DFT results

CsSbCl6 (C2/c) by r2SCAN+rVV10 -> mh* at 17° from [101] 3.8 m_0, hole effective mass along the b axis 11 m_0, mh* at 17° from [10−1] 12 m_0
C20H10O4 (P-1) by r2SCAN+rVV10 -> hole effective mass mh* at 19° from [010] 3.3 m_0, effective mass of holes at 20° to the bc-plane normal 9.4 m_0, effective mass of holes at 14° to the ab-plane normal 18 m_0
aluminum(III) oxide (Pm) by r²SCAN -> hole mass 13° off the a-axis 7.6 m_0, hole effective mass along the b axis 7.8 m_0, effective mass of holes at 13° to the ab-plane normal 11 m_0
NaPdS2O8 (C2/m) by r²SCAN -> hole effective mass along the b axis 3.4 m_0, hole effective mass along a 6.5 m_0
UBaPO2 (Cmcm) by r²SCAN -> c-axis hole effective mass 8.1 m_0
Rh3Fr2Se4 (Fmmm) by r2SCAN+rVV10 -> hole effective mass along the b axis 2.6 m_0, hole effective mass along a 2.9 m_0
IrPuCaO6 (P-31c) by r²SCAN -> valence-band hole effective mass within the ab plane 0.90 m_0
SrBF4Br (Pmn2_1) by r²SCAN -> hole effective mass along a 0.69 m_0, c-axis hole effective mass 1.2 m_0
titanium diphosphate (P2_1/c) by r²SCAN -> hole effective mass along a 2.3 m_0, hole effective mass along the b axis 2.3 m_0, effective hole mass along the ab-plane normal 14 m_0
NpTl2KF8 (I-4m2) by r²SCAN -> valence-band hole effective mass within the ab plane 3.9 m_0, c-axis hole effective mass 4.7 m_0
Au2O6S (Pc) by r²SCAN -> hole effective mass along the b axis 4.8 m_0, mh* at 8° from [10−1] 7.4 m_0, mh* at 13° from [101] 16 m_0
K2SnAs2S6 (P-3) by r2SCAN+rVV10 -> valence-band hole effective mass within the ab plane 1.6 m_0, c-axis hole effective mass 7.2 m_0
BiTlRb2O4 (I-4) by r²SCAN -> valence-band hole effective mass within the ab plane 1.6 m_0, c-axis hole effective mass 0.74 m_0
K2PbHgF6 (P4mm) by r²SCAN -> valence-band hole effective mass within the ab plane 1.4 m_0, c-axis hole effective mass 0.56 m_0
PbCa5S6 (C2/m) by r²SCAN -> mh* at 12° from [101] 1.8 m_0, hole effective mass along the b axis 3.2 m_0, mh* at 12° from [10−1] 6.1 m_0
MnPb5Sb2O11 (Cmcm) by r2SCAN+U -> hole effective mass along a 5.2 m_0, c-axis hole effective mass 9.7 m_0
CdPtP2O8 (C2/m) by r²SCAN -> hole effective mass along the b axis 1.9 m_0, effective mass of holes at 3° to the bc-plane normal 3.8 m_0
RuO2F (Pnna) by r²SCAN -> hole effective mass along a 1.4 m_0, hole effective mass along the b axis 7.9 m_0, c-axis hole effective mass 21 m_0
Ni2Gd2O5 (P4/mmm) by r2SCAN+U -> valence-band hole effective mass within the ab plane 0.67 m_0
Sn2AgRbBr6 (R3) by r2SCAN+rVV10 -> valence-band hole effective mass within the ab plane 0.50 m_0, c-axis hole effective mass 0.39 m_0
NH4LiBeF4 (Pna2_1) by r²SCAN -> hole effective mass along a 7.6 m_0
Nb2FeRuAs2 (Pm) by r²SCAN -> effective mass of holes at 19° to the bc-plane normal 0.80 m_0, hole effective mass along the b axis 0.89 m_0, hole effective mass at 19 degrees from the crystallographic c direction 1.0 m_0
LaAsOSe2 (P4/nmm) by r2SCAN+rVV10 -> valence-band hole effective mass within the ab plane 0.063 m_0, c-axis hole effective mass 14 m_0
ferrous selenate (Cmcm) by r2SCAN+U -> hole effective mass along a 3.9 m_0